formula & symmetry & method & net magnetisation (Pr-4f moments not included) [μB per formula unit] & magnetisation without the praseodymium 4f contribution [T] \\
\hline
K3CePr2Se6 & C2/m & r²SCAN+rVV10 & 1 & 0.031 \\